[r2SCAN+rVV10] CuZn2F8 (P-1): maximum spin moment within an atomic sphere = 0.57 μ_B